DFT results

Ca1 Sr2 Te3 [#71]; r2SCAN and r2SCAN+rVV10; highest polar LO phonon frequency 198 cm-1